Computed values

Formula	Space group	Case	Theory	Remark	Result	measured
ZnAlSn2As4	I-42m, #121	-	r2SCAN+rVV10	-	theoretical bandgap 0.00 eV	-
Hf2Ti4TaNb2	P-1, #2	-	DFT (r2SCAN)	-	G 45.0 GPa; tensile modulus 121 GPa; Poisson coefficient 0.34; ρ 8.99 g cm⁻³; bulk modulus B 130 GPa; universal anisotropy index A^U 1.2	-
ordered Mg0.5Zn0.5Se	P-4m2, #115	-	r2SCAN+rVV10	-	B/G ratio 2.69; longitudinal wave velocity 4.54 km/s; transverse elastic wave velocity vt 2.26 km/s; average elastic wave velocity vm 2.54 km/s; Debye temperature 261 K; κph,min 0.60 W/(m·K)	-
corundum-type V2O3	R-3c	(10-14) surface	DFT (r2SCAN)	-	workfunction 4.36 eV	V2O3 (R-3c): work function 4.9 eV (average for clean surface)
SrCrTeO6	P-31c, #163	-	DFT (r2SCAN)	-	square root of the per-axis mean-square displacement (MSD) of Sr at 0 K 0.042 Å; square root of the per-axis mean-square displacement (MSD) of Cr at 0 K 0.038 Å; square root of the per-axis mean-square displacement (MSD) of Te at 0 K 0.031 Å; square root of the per-axis mean-square displacement (MSD) of O at 0 K 0.057 Å	-
zinc blende indium(III) antimonide	F-43m, #216	magnesium atom occupying an indium lattice site (Mg_In), in the growth limit that most favours this defect	r2SCAN+rVV10 with HSE06 band edges	-	ΔEf(q = 0) with the Fermi energy at the VBM 0.57 eV; ΔEf(q = -1) with the Fermi energy at the VBM 0.59 eV	-
Im-3m W(110) on P63/mmc YCuO2(10-10)	-	-	r2SCAN+rVV10	this method failed a lab check: work of separation	ideal work of separation 1.76 J/m²	-
C15H15FN4O2S2	P-1, #2	-	r2SCAN+rVV10 shifted to the HSE06 gap	-	refractive index n (λ → ∞) 1.78; high-frequency dielectric constant 3.17; optical constant n at 589 nm 1.83; zero-frequency electronic birefringence Δn(0) 0.148; refractive-index anisotropy at 589 nm 0.174; Abbe coefficient 21	-
Cs3RbPu2Br9	C2/m, #12	-	r2SCAN+U	-	shortest Pu–Br distance 2.85 Å; shortest Rb–Br distance 3.35 Å; shortest Cs–Br distance 3.84 Å	-
YSi3O	P-3m1, #164	-	r2SCAN+rVV10	-	magnetic moment per atom 0.00 μB per atom	-
TmNiGa4	Cmcm, #63	-	DFT (r2SCAN)	-	Tm 5d electron count per atom (filled states) 2.3; normalized first moment of the occupied Tm 5d projected density of states about EF -3.08 eV; Ni 3d electron count per atom (filled states) 8.9; normalized first moment of the occupied Ni 3d projected density of states about EF -2.47 eV; Ga 4s electron count per atom (filled states) 1.1; normalized first moment of the occupied Ga 4s projected density of states about EF -6.75 eV	-
indium vanadate	C2/m, #12	-	DFT (r2SCAN)	-	shortest V–O distance 1.65 Å; shortest In–O distance 2.03 Å	-
Nb4Rh5As5	I-4	-	DFT (r2SCAN)	-	bulk modulus 162 GPa	-
MoWO6	P4mm	-1.6% uniaxial strain along [110]	DFT (r2SCAN)	doubtful: two programs disagree under PBEsol	hole effective mass (harmonic mean over directions) 2.113 m0; E(ε) − E(0) 5.277 meV per atom	-
CdInGaGeN4	I-4, #82	ε = -3% along [100], all other strain components zero	SOGGA11-X	-	theoretical bandgap 3.77 eV	-
CaPd5Si2	Immm, #71	-	DFT (r2SCAN)	-	elastic modulus c11 164 GPa; elastic modulus c12 96.5 GPa; elastic modulus c13 97.6 GPa; elastic modulus c22 238 GPa; elastic modulus c23 107 GPa; elastic modulus c33 163 GPa	-
ordered Hf0.5Zr0.5NiCuIn	P-4m2, #115	-	DFT (r2SCAN)	-	electric field gradient Vzz at Cu 0.34 ×10²¹ V/m²; quadrupole asymmetry parameter for copper 0.96; Cu quadrupolar coupling magnitude 1.82 MHz; highest NQR transition frequency for Cu 1.04 MHz	-
barium monogermanide	Cmcm, #63	-	HSE06 with spin–orbit coupling	-	undoped Seebeck coefficient at room temperature -7 μV K⁻¹; undoped Seebeck coefficient at 600 K -11 μV K⁻¹; undoped Seebeck coefficient at 900 K -16 μV K⁻¹	-
Ti2Rh	I4/mmm	(110) surface, 8.6 Å film	DFT (PBEsol)	-	workfunction 4.22 eV	-
Ca4Al6O12Te	I-43m, #217	holes	HSE06 with spin–orbit coupling	The holes are so heavy that they may hop rather than move in bands, which the calculation assumes	Seebeck coefficient at 600 K and a carrier concentration of 1e+18 cm⁻³ 788 μV K⁻¹; Seebeck coefficient at 600 K and a carrier concentration of 1e+19 cm⁻³ 590 μV K⁻¹; Seebeck coefficient at 600 K and a carrier concentration of 1e+20 cm⁻³ 391 μV K⁻¹; Seebeck coefficient at 600 K and a carrier concentration of 1e+21 cm⁻³ 185 μV K⁻¹	-
MgBe2Te3	Cc, #9	interstitial tellurium (Te_i)	r2SCAN+rVV10 with HSE06 band edges	-	(1+/2+) double donor level above the valence band 0.39 eV; (1+/2+) double donor level below the conduction band 2.37 eV; (0/1+) donor level above the valence band 0.52 eV; (0/1+) donor level below the conduction band 2.24 eV; (1-/0) acceptor level above the valence band 2.01 eV; (1-/0) acceptor level below the conduction band 0.75 eV	-
crystalline Ta3W on top of HfO2	-	-	DFT (r2SCAN)	a learned potential made the glass; this method failed its lab check	effective workfunction Φ_eff 3.849 eV	-
L10 CoNi	P4/mmm, #123	initially P4/mmm	DFT (PBEsol)	-	theoretical bandgap 0.00 eV	-
Nb3Cr	R-3m, #166	-	DFT (r2SCAN)	-	ρ 8.16 g cm⁻³	-